Simulation summary

r2SCAN predicts that Cs5K3S2Se2 (Cm) (+1.2% uniaxial strain along [100]) has a longest S bond length in the first coordination shell of 3.605 angstrom and an average Poisson strain of -0.447 %.